{"formula": "ScNi5As", "sg": "P4/mmm", "xc": "DFT (r2SCAN)", "formation enthalpy [eV atom⁻¹]": -0.33}